Simulation summary

YPdCdGe2 [I-4m2, No. 119] / r²SCAN / volume of the unit cell: 194.3 Å³ / number of formula units Z: 2 / volume per atom: 19.43 Å³
RbLi3S2 [C2/m, No. 12] / r²SCAN / volume of the unit cell: 494.5 Å³ / number of formula units Z: 4 / volume per atom: 20.61 Å³
Fe2P2O7 [C2/m] / GGA-PBEsol / volume of the unit cell: 239.6 Å³ / number of formula units Z: 2
ClO2F [P1] / r2SCAN+rVV10 / volume of the unit cell (Z = 1): 64.44 Å³ / volume per atom: 16.11 Å³